First-principles data

Q: What does r2SCAN+rVV10 give for Cmcm CaTi2O4(001) on Pmn21 Cu3PSe4(110) (remark: this method failed a lab check: work of separation)?
A: The W_sep is 1.24 J/m^2.

Task: estimate the HSE06 result for Li5PS in P4/mmm (remark: doubtful: it includes the strain energy of another functional's geometry).
Answer: formation energy per atom -1.0 eV per atom

Q: What does TPSS give for a Ru-for-Ir substitution in Ir1 Ni2 Zn4 in #139 (1 in 4) (remark: doubtful: it includes the strain energy of another functional's geometry)?
A: The substitutional energy is 0.7 eV.

Task: estimate the r²SCAN result for ordered In₀.₁₂₅Ga₀.₈₇₅Sb in #216.
Answer: shear modulus 32 GPa and elastic modulus 80 GPa

Task: estimate the HSE12 result for the (110) surface plane of Cs1 F1 I1 in #139 (12.3 Å film).
Answer: calculated minimum vertical band gap 3.661 eV

Task: estimate the r2SCAN+U result for Cl6 In1 Na1 Np1 in #163.
Answer: on-site magnetic moment m_Np 2.89 Bohr magnetons

Q: What does r2SCAN+rVV10 give for ordered GaTe₀.₂₅Se₀.₇₅ in #186?
A: The calculated minimum vertical gap between the valence and conduction bands is 1.05 eV and the calculated band gap with SOC is 0.84 eV.

Q: What does r²SCAN give for Ag4 Ga3 Mg1 in #12?
A: The spectral extent of optical hyperbolicity is 0.00 eV and the mean imaginary part of the interband dielectric function from 800 to 2500 nm is 54.

Q: What does r²SCAN give for YPd2Ga in Pnma?
A: The ħω_p is 3.51 eV, the root mean square (RMS) electron velocity on the Fermi surface is 3.87 ×10⁵ m/s, the interconnect figure of merit ρλ is 17.0 ×10⁻¹⁶ Ω m², the lowest free-carrier plasma energy is 2.88 eV, the plasma frequency along the direction where it is highest is 4.37 eV and the figure of merit ρλ along the optimal transport axis is 11.3 ×10⁻¹⁶ Ω m².

Task: estimate the PBEsol result for a Hf-for-Ti substitution in Nb1 Sn1 Ti2 in #123 (1 in 16).
Answer: substitutional energy 0.3 eV

Q: What does r²SCAN give for the Hf 4f core level of Hf5Al3 in P63/mcm (reference: hafnium, in space group 194)?
A: The Fermi-referenced E_B is 13.92 eV, the XPS binding energy shift is -0.28 eV, the core-level shift excluding final-state screening is -0.26 eV and the final-state contribution to the core-level shift is -0.02 eV.

Task: estimate the HSE06 result for a Sn-for-Hf substitution neighboring a Sn-for-Hf substitution in m-HfO₂ (remark: some electrons of Sn_Hf–Sn_Hf(-4) may be the host's own; the host may rearrange around Sn_Hf–Sn_Hf(-4); shallow levels aren't counted).
Answer: lowest stable charge state -4 e

Task: estimate the r2SCAN+rVV10 result for As2 Mn1 S4 in #12.
Answer: b-axis hole mass m_h,b 1.1 m₀, a-axis hole effective mass 2.9 m₀ and hole effective mass perpendicular to the ab plane 24 m₀

Q: What does r2SCAN+U give for F6 Ge1 Mn1 Tl2 in #225?
A: The magnitude of m_s(Mn) with SOC is 4.24 Bohr magnetons.

Q: What does HSE06 give for Cd1 Cl6 Rb2 Sn1 in #148?
A: The calculated bandgap is 3.0 eV.

Q: What does r²SCAN give for La2Al4O9 in Pbam?
A: The V/N is 12 A^3/atom.

Task: estimate the r²SCAN result for Na3Sr3AsSb2 in P-62m (at 1.5 GPa) (remark: without LO-TO splitting).
Answer: highest-frequency Γ mode without LO–TO splitting 213 cm-1

Task: estimate the PET-OMAD-S (machine-learned potential) result for ordered MgS₀.₂Te₀.₈ in #44.
Answer: lowest zone-center optical phonon frequency (negative if imaginary) 36.76 cm-1

Task: estimate the r²SCAN result for Au1 Ca1 P1 Sr1 in #216.
Answer: d_NN(Ca–Au) 3.17 Å, d_NN(Sr–Au) 3.17 Å and d_NN(Sr–P) 3.17 Å

Task: estimate the r2SCAN+rVV10 result for Br2 Cl4 Pa1 Rb2 in #139.
Answer: splitting between the top valence band and the next same-spin band 2.77 eV and absolute VBM↑–VBM↓ separation 2.80 eV

Q: What does r²SCAN give for Pd4Ag3Te in I4/mmm?
A: The mean imaginary part of the interband dielectric function from 800 to 2500 nm is 30.

Task: estimate the r2SCAN+U result for Fe1 Ir1 O6 Rb1 in #5.
Answer: effective DOS N_v (T = 300 K) 1.2e+20 cm⁻³, splitting between the top valence band and the next same-spin band 0.44 eV and absolute VBM↑–VBM↓ separation 0.25 eV

Task: estimate the r²SCAN result for the (110) surface plane of thiospinel CoRh₂S₄ in #227 (CoRhS₂-terminated, with S beneath, from the bulk band edges).
Answer: surface ionization potential (IP) 5.7 eV

Task: estimate the r²SCAN result for ordered RhCd₀.₅Zn₁.₅ in #65.
Answer: formation energy per atom -0.3 eV per atom